We ran DFT (PBEsol) on WPt$_5$ in P4/mmm and found that its atomic volume is 15 Å^3/atom.